Calculated properties

| Formula | Theory | Work of separation [J/m²] | Shortest distance across [Å] | Interface dipole [eV] |
|---|---|---|---|---|
| film of hexagonal CdS(10-10) on monoclinic HfO2(11-1) | r2SCAN+rVV10 | 0.80 | 2.36 | 0.63 |
| film of cubic SrTiO3(100) on rhombohedral NaTmS2(10-14) | r2SCAN+rVV10 | 1.71 | 2.39 | -0.560 |